DFT results

Crystal, Symmetry, Theory, Remark, Result
zinc gallium selenide (ZnGa₂Se₄), "C2, monoclinic", PET-OMat-S (machine-learned potential), -, volume of the conventional unit cell 351.7 Å³; number of formula units Z 2
Li₂NiMn₃O₈, "R-3m, rhombohedral", PET-OMat-S (machine-learned potential), not the ground state, "volume of the conventional unit cell (hexagonal axes, Z = 3) 428.5 Å³"
Hf2NbCN2, I4/mmm, DFT-PBEsol, -, cell volume V (12 atoms) 136.1 Å³
RhZn₂Ge₂, "C2/m, monoclinic", DFT-r2SCAN, -, unit cell volume 317.6 Å³; number of formula units Z 4
Ba₃Be₄Si₄B₄O₂₁, "Pmn2₁, orthorhombic", DFT-r2SCAN, -, volume of the conventional unit cell (72 atoms) 742.3 Å³
Ge₃Si, "P-3m1, trigonal", GFN1-xTB (tight binding), -, conventional cell volume 189.7 Å³; number of formula units Z 2
HfTiC₂, "P4/mmm, tetragonal", DFT-r2SCAN, -, unit cell volume 45.87 Å³; number of formula units Z 1; volume per atom 11.47 Å³
rock-salt CsH, Fm-3m, rev-vdW-DF2, -, unit cell volume (8 atoms) 251.3 Å³; volume per atom 31.41 Å³
perovskite YTiO3, Pnma, vdW-DF2, -, cell volume V 245.2 Å³; number of formula units Z 4
SnCd₃Se₄, "I-42m, tetragonal", DFT-HSE06, -, unit cell volume 499.8 Å³; number of formula units Z 2; volume per atom 31.24 Å³
C5H6N4O, P21, r2SCAN+D3(BJ)-ATM, -, conventional cell volume (64 atoms) 566.1 Å³
brannerite-type magnesium metavanadate, -, DFT-r2SCAN, -, cell volume (Z = 2) 202.3 Å³
SnGeSe₂, "R-3m, rhombohedral", DFT-r2SCAN, -, "cell volume (hexagonal axes, 24 atoms) 591.0 Å³; volume per atom 24.62 Å³"
Cu₃Cl₂Br, "I4/mmm, tetragonal", DFT-PBE, -, unit cell volume 217.7 Å³; number of atoms in the cell 12; volume per atom 18.14 Å³
Li₆CuO₂(O₂)₄, "Cm, monoclinic", DFT-PBE, -, unit cell volume (Z = 2) 316.9 Å³; volume per atom 9.320 Å³
hafnium dinitride (HfN₂), "Pa-3, cubic", DFT-r2SCAN, -, unit cell volume 133.7 Å³; number of formula units Z 4